When Ni2Rh (Cmcm) is calculated with r2SCAN, the energy above the convex hull is 8 meV per atom, the E_coh per atom is 4.91 eV/atom, the N(EF) is 0.84 per eV per atom, the unrenormalised electronic heat capacity coefficient is 5.91 mJ/(mol K²) and the mass density is 10.28 g/cm3. We ran r2SCAN on SrMg (Cmcm) and found that its energy above the convex hull is 78 meV per atom, its E_coh per atom is 1.76 eV/atom, its N(EF) is 1.06 per eV per atom, its unrenormalised electronic heat capacity coefficient is 5.00 mJ/(mol K²) and its mass density is 2.36 g/cm3.